Computed values

defect chalcopyrite zinc indium telluride by PET-OMat-S (machine-learned potential) → volume of the conventional unit cell 494.2 Å³, number of atoms in the cell 14
cubic ordered GaSb0.25As0.75 in P-43m by r2SCAN+rVV10 → volume of the conventional unit cell (8 atoms) 191.5 Å³
orthorhombic Al6Ti4ZrHf3 in Imm2 by r2SCAN meta-GGA → volume of the conventional unit cell 493.9 Å³, number of formula units Z 2
trigonal tantalum dioxide in P-3m1 by rev-vdW-DF2 → volume of the conventional unit cell 37.82 Å³, number of atoms in the cell 3, volume per atom 12.61 Å³
monoclinic VCuCdO4 in Cm by PET-OMat-S (machine-learned potential) → volume of the conventional unit cell 170.6 Å³, number of atoms in the cell 14
trigonal Ni4Cu3Ge2 in P-3m1 by r2SCAN meta-GGA → volume of the conventional unit cell (Z = 1) 102.8 Å³
tetragonal Hf3Pb4O10 in I4/mmm by DFT (PBEsol) → volume of the conventional unit cell (34 atoms) 489.8 Å³, volume per atom 14.41 Å³
tetragonal Cu3AuNi2 in P4/mmm by HISS → volume of the conventional unit cell (Z = 1) 73.57 Å³
tetragonal AlW4B in I422 by HSE06 hybrid DFT → volume of the conventional unit cell (Z = 2) 163.5 Å³
orthorhombic InIr2B in Cmcm by r2SCAN meta-GGA → volume of the conventional unit cell (Z = 4) 221.2 Å³
cubic SnPtBa in P2_13 by r2SCAN meta-GGA → volume of the conventional unit cell 365.5 Å³, number of formula units Z 4
tetragonal Te5Se3 in I4/mmm by rev-vdW-DF2 → volume of the conventional unit cell (16 atoms) 472.6 Å³
ZrSnS4 in P2/m by PBE+D3(BJ) → volume of the conventional unit cell (Z = 1) 133.0 Å³, volume per atom 22.16 Å³
hexagonal AlW2Ti2C3 in P6_3/mmc by DFT (PBEsol) → volume of the conventional unit cell (16 atoms) 182.7 Å³, volume per atom 11.42 Å³
CdV4O9 in P4/n by r2SCAN+U → volume of the conventional unit cell (Z = 2) 339.1 Å³, volume per atom 12.11 Å³
La4N3F in Cmmm by r2SCAN meta-GGA → volume of the conventional unit cell 292.6 Å³, number of formula units Z 2